Simulation summary

crystal, space group, theory, plasma energy ħω_p [eV], RMS Fermi velocity [×10⁵ m/s], ρ0 × λ [×10⁻¹⁶ Ω m²], lowest plasma frequency ωp [eV], highest plasma frequency ωp in any direction [eV], ρ × λ (best axis) [×10⁻¹⁶ Ω m²]
Ba3Mg2Ag7, R-3m, DFT-r2SCAN, 3.31, 5.17, 25.4, 3.09, 3.41, 24.9
BaPdCuGa2, P4/nmm, DFT-r2SCAN, 4.53, 6.05, 15.6, 3.18, 5.07, 12.5
Ca2Ga3Al, Fmmm, DFT-r2SCAN, 4.15, 5.75, 17.5, 3.72, 4.67, 13.3
LaRuAsO, P4/nmm, DFT-r2SCAN, 2.54, 4.54, 37.1, 0.27, 3.10, 24.8
SrNiPuS3, Cmcm, DFT-r2SCAN, 0.79, 0.97, 95.3, 0.33, 1.14, 46.3
CuNiSe2, P-1, DFT-r2SCAN, 1.93, 2.70, 38.4, 1.55, 2.29, 29.8
BaNiZrS3, Cmcm, DFT-r2SCAN, 0.51, 1.39, 288, 0.22, 0.68, 169
SrMg2ZnGe, I4mm, DFT-r2SCAN, 4.19, 7.14, 20.7, 3.78, 4.39, 19.5
CeSc3Ru3, R3m, DFT-r2SCAN, 3.04, 3.77, 21.4, 2.77, 3.16, 19.9
Mg2NiIr3Sn4, P-4m2, DFT-r2SCAN, 3.57, 4.82, 20.5, 3.06, 3.80, 17.6
Zr7PS12, R-3, DFT-r2SCAN, 1.65, 2.88, 55.0, 1.53, 1.70, 51.6
CaRuIrC2, I-4m2, DFT-r2SCAN, 3.89, 4.54, 16.3, 3.67, 3.99, 15.5